{"formula": "TiSiC₂", "sg": "P6₃mc", "xc": "DFT (PBE)", "unit cell volume [Å³]": 94.67, "number of atoms in the cell": 8}
{"formula": "Sn₂GeSe₆", "sg": "C2/m", "xc": "PBE+D3(BJ)", "volume of the conventional unit cell (18 atoms) [Å³]": 439.3}
{"formula": "Y₃Hf₃TiN₈", "sg": "R-3m", "xc": "r2SCAN meta-GGA", "unit cell volume (hexagonal axes) [Å³]": 590.4, "number of atoms in the cell": 45}
{"formula": "PbHg₂Zn₂S₅", "sg": "Imm2", "xc": "DFT (PBEsol)", "unit-cell volume (20 atoms) [Å³]": 481.7}
{"formula": "CaPd2Sb", "sg": "R-3m", "xc": "revTPSS", "unit cell volume (hexagonal axes) [Å³]": 252.3, "number of formula units Z": 3}
{"formula": "Li2ThTe3", "sg": "Fddd", "xc": "r2SCAN meta-GGA", "unit-cell volume [Å³]": 2882, "number of atoms in the cell": 96, "volume per atom [Å³]": 30.02}
{"formula": "LiAu₂Tl", "sg": "Cmcm", "xc": "r2SCAN meta-GGA", "volume of the unit cell [Å³]": 341.3, "number of atoms in the cell": 16}
{"formula": "Sc₂RuAgC", "sg": "P4/mmm", "xc": "LAK", "conventional cell volume (5 atoms) [Å³]": 84.50}